Task: estimate the r2SCAN result for trigonal CsKThF₆ [P3̄1c].
Answer: energy of formation -3.8 eV/atom

Q: What does r²SCAN + SOC give for positive charge carriers (holes) in orthorhombic CuScSb₂S₅ [Cmc2₁] (remark: The undoped crystal's own electrons and holes change the coefficient by 10 μV/K or more up to 10¹⁸ per cm³ at 900 K, and the second set's often at heavier doping and lower temperature too. Those values hang on the gap, and on giving electrons and holes the same relaxation time. r2SCAN usually makes a gap too narrow. HSE06 gives these bands a gap of 1.53 eV)?
A: The Seebeck coefficient at 600 K (doping 1e+18 per cm³) is 640 μV/K, the Seebeck coefficient at 600 K (doping 1e+19 per cm³) is 442 μV/K, the Seebeck coefficient at 600 K (doping 1e+20 per cm³) is 249 μV/K and the Seebeck coefficient at 600 K (doping 1e+21 per cm³) is 94 μV/K.

Task: estimate the r²SCAN shifted to the HSE06 gap result for tetragonal InAsO₄ [I4₁/a].
Answer: onset of direct absorption at 1 per μm 3.49 eV, calculated onset above band gap 0.07 eV, onset of direct absorption at 10 per μm 5.11 eV, direct absorption at 589 nm 0.00 per μm and efficiency of an ideal solar cell 0.5 μm thick by direct absorption 1.2 %

Task: estimate the r2SCAN result for V3MoGa2C2 [P3m1].
Answer: nearest neighbours (V–C) 2.01 Å, nearest neighbours (Mo–C) 2.11 Å and nearest neighbours (V–Ga) 2.69 Å

Task: estimate the r2SCAN result for WNiAl [Cmmm].
Answer: energy of formation -0.2 eV/atom

Q: What does r²SCAN+SOC give for rhombohedral CaRhZn₂ [R3m]?
A: The energy of formation is -0.4 eV/atom.

Task: estimate the r2SCAN result for an orthorhombic ZrGe(100) slab [Pnma] (Zr-terminated, with Ge beneath).
Answer: surface energy 2.1 J/m2

Task: estimate the r2SCAN result for monoclinic AuScAs₂O₇ [C2].
Answer: shear modulus 40.4 GPa, Young's modulus 106 GPa, Poisson ratio 0.31, density 5.72 g/cm³, hydrostatic bulk modulus 90.6 GPa and universal anisotropy index 1.2

Q: What does r²SCAN+U give for BaHo2NiO5 [Immm]?
A: The electron mass (along c) is 0.56 m_e, the electron mass (along a) is 0.86 m_e and the electron mass (along b) is 0.98 m_e.

Q: What does r2SCAN give for Y5Cu3 [P4/mmm]?
A: The wavelength (dip in reflectance) is 400 nm and the reflectance (dip in reflectance) is 31 %.

Q: What does HSE06 + SOC give for CB electrons in monoclinic Zn₂Ta₂O₇ [C2/m]?
A: The highest power factor over relaxation time (300 K) is 5.3 ×10¹⁰ W/(m K² s), the highest power factor over relaxation time (600 K) is 13 ×10¹⁰ W/(m K² s) and the highest power factor over relaxation time (900 K) is 19 ×10¹⁰ W/(m K² s).

Task: estimate the r2SCAN result for trigonal Np₂N [P3̄m1].
Answer: reflectance (450 nm) 49 %, reflectance (550 nm) 50 %, reflectance (633 nm) 51 % and reflectance (650 nm) 51 %